Calculated properties

crystal & symmetry & case & functional & remark & result \\
\hline
Bi1 Er1 O9 W2 & Pnma & on the r2SCAN structure & mTASK & 4f levels left out & calculated min. direct gap 4.08 eV \\
Br2 I1 Ti1 & Amm2 & - & r2SCAN+U+rVV10 & - & calculated min. direct gap 1.52 eV; calculated energy gap including spin-orbit interaction 1.49 eV \\